Hf2ZnIn (P4/mmm, #123) by r²SCAN+rVV10 → cell volume V (Z = 1) 76.94 Å³
Li2BaGeS4 (I-42m) by r²SCANh → cell volume V (Z = 2) 360.5 Å³
Ni3Pt4O8 (P-1, #2) by r²SCAN+U → conventional cell volume (Z = 1) 169.7 Å³, volume per atom 11.31 Å³
PtTeS4 (P-1, #2) by rVV10 → unit cell volume (Z = 1) 134.4 Å³
Cu3GaS4 (I-42m) by r²SCAN+D3(BJ)-ATM+SOC → volume of the conventional unit cell (16 atoms) 283.8 Å³
InAuSb2 (P3m1, #156) by rVV10 → volume of the unit cell 133.3 Å³, number of formula units Z 1, volume per atom 33.34 Å³
In8P7As (Cm, #8) by r²SCAN → unit cell volume 834.0 Å³, number of formula units Z 2, volume per atom 26.06 Å³
TaVWRu (P4mm) by optB88-vdW → unit cell volume (Z = 1) 61.28 Å³
Ga4Al3P3Sb4 (R3m, #160) by SevenNet-0 (machine-learned potential) → cell volume V (hexagonal axes) 1082 Å³, number of atoms in the cell 42
CuGaCrO4 (P4_122, #91) by r²SCAN+U → volume of the unit cell 285.6 Å³, number of atoms in the cell 28
Zr2Nb3Si4 (Pnma, #62) by r²SCAN → volume of the conventional unit cell 600.8 Å³, number of formula units Z 4
C4H6O2Te2 (P-1, #2) by r²SCAN+D3(BJ) → unit cell volume 366.8 Å³, number of formula units Z 2, volume per atom 13.10 Å³
hexagonal NiSb by PET-OMat-S (machine-learned potential) → unit cell volume 69.91 Å³, number of formula units Z 2
Ca2Fe2SiO7 (P21) by PBE+U → unit cell volume 330.5 Å³, number of formula units Z 2, volume per atom 13.77 Å³
CoPd3Si8 (R-3m) by GGA-PBE → cell volume V (hexagonal axes) 552.3 Å³, number of formula units Z 3
NbW2 (P-3m1, #164) by PET-OMat-S (machine-learned potential) → volume of the conventional unit cell 50.28 Å³, number of formula units Z 1
MoO3 (Cc, #9) by HISS → unit cell volume (16 atoms) 221.5 Å³, volume per atom 13.85 Å³
rock-salt HfN by GGA-PBE → cell volume V 94.00 Å³, number of atoms in the cell 8
ScTiCo2 (Fm-3m, #225) by SevenNet-0 (machine-learned potential) → volume of the conventional unit cell (Z = 4) 227.4 Å³
LuRu2RhB2 (Cmmm, #65) by GGA-PBEsol → volume of the unit cell 151.9 Å³, number of formula units Z 2
In7GaAs8 (Pmm2) by GGA-PBEsol → conventional cell volume 440.5 Å³, number of atoms in the cell 16
Ge2SSe (P2_1/m, #11) by rev-vdW-DF2 → unit-cell volume (8 atoms) 177.5 Å³
InAl4As4Sb (Imm2, #44) by r²SCAN → unit cell volume 501.9 Å³, number of atoms in the cell 20, volume per atom 25.09 Å³
C24H40CoN2Si2 (P-1, #2) by r²SCAN+rVV10 → cell volume V 611.3 Å³, number of formula units Z 1